First-principles data

We ran r2SCAN meta-GGA on rhombohedral Br6 Rb3 Sn1 (space group R-3) and found that its density is 3.43 g/cm³, its energy above competing phases is 33 meV/atom and its cohesive energy is 2.88 eV/atom.
When TaReOs (space group I4mm) is calculated with r2SCAN meta-GGA, the density is 19.66 g/cm³, the energy above competing phases is 365 meV/atom, the cohesive energy is 7.86 eV/atom and the states at Fermi level is 0.72 per eV per atom.
When monoclinic Bi1 O4 Sc1 (space group P2/c) is calculated with r2SCAN meta-GGA, the density is 6.97 g/cm³, the energy above competing phases is 23 meV/atom and the cohesive energy is 5.08 eV/atom.
We ran r2SCAN+U on MnV2(PO4)3 (space group C2/c) and found that its density is 3.35 g/cm³.